Calculated properties

revTPSS run on tetragonal Ni3Pd3FeCo (P-4m2) (remark: another spin order may be lower) finished: magnetic moment per formula unit = 8.17 μB
r2SCAN meta-GGA run on orthorhombic Ni2PaDyB8 (Pmc21) (remark: 4f moments left out; the magnetic order is undecided) finished: magnetic moment per formula unit = 0.00 μB
DFT (PBEsol) run on Co3Pt5 (P4/mmm) finished: magnetic moment per formula unit = 7.53 μB
r2SCAN+rVV10 run on tetragonal Cd4HgS5 (I-4) finished: magnetic moment per formula unit = 0.00 μB
r2SCAN meta-GGA run on BaSiBi2 (P21) finished: magnetic moment per formula unit = 0.00 μB
r2SCAN+rVV10 run on orthorhombic HgBaKS2F (Pmmn) finished: magnetic moment per formula unit = 0.00 μB
DFT (PBEsol) run on orthorhombic GdSeO3Cl (Pnma) (remark: other calculations of this phase find no net moment) finished: magnetic moment per formula unit = 7.00 μB
r2SCAN meta-GGA run on orthorhombic PdY2Se (Cmcm) finished: magnetic moment per formula unit = 0.00 μB